Calculated properties

orthorhombic La4CuN (Pmmn) by r2SCAN meta-GGA => energy above the convex hull 83 meV per atom, crystal binding energy relative to isolated atoms 4.57 eV per atom, DOS at EF 0.88 per eV per atom, bare Sommerfeld coefficient 12.42 mJ/(mol K²), crystal density 5.90 g/cc
orthorhombic Mn3Co3Ga2 (Pmmm) by r2SCAN meta-GGA => energy above the convex hull 41 meV per atom, crystal binding energy relative to isolated atoms 3.90 eV per atom, DOS at EF 0.53 per eV per atom, bare Sommerfeld coefficient 10.08 mJ/(mol K²), crystal density 7.82 g/cc
orthorhombic CuZn (Pnma) by r2SCAN meta-GGA => energy above the convex hull 9 meV per atom, crystal binding energy relative to isolated atoms 2.78 eV per atom, DOS at EF 0.28 per eV per atom, bare Sommerfeld coefficient 1.34 mJ/(mol K²), crystal density 8.60 g/cc; vs experiment: CuZn (zhanghengite, Pm-3m): density 8.32 g/cm³ (calculated from X-ray cell)
monoclinic BaAu11Al (C2/m) by r2SCAN meta-GGA => energy above the convex hull 11 meV per atom, crystal binding energy relative to isolated atoms 3.63 eV per atom, DOS at EF 0.26 per eV per atom, bare Sommerfeld coefficient 7.9 mJ/(mol K²), crystal density 15.27 g/cc, formation energy E_f calculated with spin–orbit coupling (SOC) -0.297 eV per atom
tetragonal La2Cu2AsO2S (P4mm) by r2SCAN meta-GGA => energy above the convex hull 77 meV per atom, crystal binding energy relative to isolated atoms 5.48 eV per atom, DOS at EF 0.20 per eV per atom, bare Sommerfeld coefficient 3.68 mJ/(mol K²), crystal density 6.41 g/cc
rhombohedral Co2AgSn4 (R-3m) by r2SCAN meta-GGA => energy above the convex hull 87 meV per atom, crystal binding energy relative to isolated atoms 3.54 eV per atom, DOS at EF 0.50 per eV per atom, bare Sommerfeld coefficient 8.19 mJ/(mol K²), crystal density 8.50 g/cc, formation energy E_f calculated with spin–orbit coupling (SOC) 0.089 eV per atom
Cu5Au4 (P-1) by r2SCAN meta-GGA => energy above the convex hull 40 meV per atom, crystal binding energy relative to isolated atoms 3.70 eV per atom, DOS at EF 0.28 per eV per atom, bare Sommerfeld coefficient 6.03 mJ/(mol K²), crystal density 14.21 g/cc, formation energy E_f calculated with spin–orbit coupling (SOC) -0.024 eV per atom
La2Ni3InSn4 (P-4m2) by r2SCAN meta-GGA => energy above the convex hull 62 meV per atom, crystal binding energy relative to isolated atoms 4.27 eV per atom, DOS at EF 0.43 per eV per atom, bare Sommerfeld coefficient 10.1 mJ/(mol K²), crystal density 7.95 g/cc, formation energy E_f calculated with spin–orbit coupling (SOC) -0.541 eV per atom
orthorhombic Zn5Ga3 (Cmmm) by r2SCAN meta-GGA => energy above the convex hull 79 meV per atom, crystal binding energy relative to isolated atoms 1.91 eV per atom, DOS at EF 0.28 per eV per atom, bare Sommerfeld coefficient 5.20 mJ/(mol K²), crystal density 7.22 g/cc
tetragonal FePd6Zn2 (P42/mnm) by r2SCAN meta-GGA => energy above the convex hull 6 meV per atom, crystal binding energy relative to isolated atoms 3.95 eV per atom, DOS at EF 0.37 per eV per atom, bare Sommerfeld coefficient 7.74 mJ/(mol K²), crystal density 10.64 g/cc
Ag6ZnGa8 (R-3) by r2SCAN meta-GGA => energy above the convex hull 104 meV per atom, crystal binding energy relative to isolated atoms 2.67 eV per atom, DOS at EF 0.26 per eV per atom, bare Sommerfeld coefficient 9.3 mJ/(mol K²), crystal density 7.72 g/cc
orthorhombic V2Ni3Ru3 (Pmmm) by r2SCAN meta-GGA => energy above the convex hull 23 meV per atom, crystal binding energy relative to isolated atoms 5.46 eV per atom, DOS at EF 0.67 per eV per atom, bare Sommerfeld coefficient 12.56 mJ/(mol K²), crystal density 9.91 g/cc
tetragonal La2MgPd3Sn4 (P-4m2) by r2SCAN meta-GGA => energy above the convex hull 17 meV per atom, crystal binding energy relative to isolated atoms 4.30 eV per atom, DOS at EF 0.39 per eV per atom, bare Sommerfeld coefficient 9.3 mJ/(mol K²), crystal density 7.78 g/cc, formation energy E_f calculated with spin–orbit coupling (SOC) -0.804 eV per atom
tetragonal Y2Ir4AlSi3 (P-4m2) by r2SCAN meta-GGA => energy above the convex hull 4 meV per atom, crystal binding energy relative to isolated atoms 6.57 eV per atom, DOS at EF 0.58 per eV per atom, bare Sommerfeld coefficient 13.7 mJ/(mol K²), crystal density 10.46 g/cc, formation energy E_f calculated with spin–orbit coupling (SOC) -1.124 eV per atom
tetragonal La2MgSn2 (P4/mbm) by r2SCAN meta-GGA => energy above the convex hull 0.0 meV per atom, crystal binding energy relative to isolated atoms 4.02 eV per atom, DOS at EF 0.43 per eV per atom, bare Sommerfeld coefficient 5.05 mJ/(mol K²), crystal density 5.90 g/cc, formation energy E_f calculated with spin–orbit coupling (SOC) -0.801 eV per atom
orthorhombic LaCe2Pd4Si4 (Immm) by r2SCAN meta-GGA => energy above the convex hull 0.0 meV per atom, crystal binding energy relative to isolated atoms 5.23 eV per atom, DOS at EF 0.72 per eV per atom, bare Sommerfeld coefficient 18.6 mJ/(mol K²), crystal density 7.19 g/cc
orthorhombic Y5ZrPt6 (Immm) by r2SCAN meta-GGA => energy above the convex hull 98 meV per atom, crystal binding energy relative to isolated atoms 6.26 eV per atom, DOS at EF 0.62 per eV per atom, bare Sommerfeld coefficient 17.4 mJ/(mol K²), crystal density 11.34 g/cc, formation energy E_f calculated with spin–orbit coupling (SOC) -1.199 eV per atom
monoclinic Tl3MnCr2S6 (C2/m) by r2SCAN meta-GGA => energy above the convex hull 26 meV per atom, crystal binding energy relative to isolated atoms 3.64 eV per atom, DOS at EF 0.26 per eV per atom, bare Sommerfeld coefficient 7.3 mJ/(mol K²), crystal density 6.40 g/cc, formation energy E_f calculated with spin–orbit coupling (SOC) -0.760 eV per atom
tetragonal BaCa3Pd (I4mm) by r2SCAN+rVV10 => energy above the convex hull 44 meV per atom, crystal binding energy relative to isolated atoms 2.94 eV per atom, DOS at EF 0.74 per eV per atom, bare Sommerfeld coefficient 8.70 mJ/(mol K²), crystal density 3.09 g/cc
Ba3AgAu (P-1) by r2SCAN meta-GGA => energy above the convex hull 27 meV per atom, crystal binding energy relative to isolated atoms 2.90 eV per atom, DOS at EF 0.89 per eV per atom, bare Sommerfeld coefficient 10.55 mJ/(mol K²), crystal density 5.71 g/cc, formation energy E_f calculated with spin–orbit coupling (SOC) -0.416 eV per atom
LaPdO3 (R-3c) by r2SCAN meta-GGA => energy above the convex hull 62 meV per atom, crystal binding energy relative to isolated atoms 5.44 eV per atom, DOS at EF 0.30 per eV per atom, bare Sommerfeld coefficient 3.60 mJ/(mol K²), crystal density 7.58 g/cc
La3RhZn (Fmmm) by r2SCAN meta-GGA => energy above the convex hull 47 meV per atom, crystal binding energy relative to isolated atoms 4.20 eV per atom, DOS at EF 0.78 per eV per atom, bare Sommerfeld coefficient 9.15 mJ/(mol K²), crystal density 7.29 g/cc
monoclinic Mn2Au8Al (C2/m) by r2SCAN meta-GGA => energy above the convex hull 34 meV per atom, crystal binding energy relative to isolated atoms 3.63 eV per atom, DOS at EF 0.27 per eV per atom, bare Sommerfeld coefficient 6.9 mJ/(mol K²), crystal density 15.34 g/cc, formation energy E_f calculated with spin–orbit coupling (SOC) -0.240 eV per atom
monoclinic LaPt2Ge2 (P21/c) by r2SCAN meta-GGA => energy above the convex hull 0.0 meV per atom, crystal binding energy relative to isolated atoms 5.66 eV per atom, DOS at EF 0.38 per eV per atom, bare Sommerfeld coefficient 4.45 mJ/(mol K²), crystal density 11.48 g/cc, formation energy E_f calculated with spin–orbit coupling (SOC) -1.029 eV per atom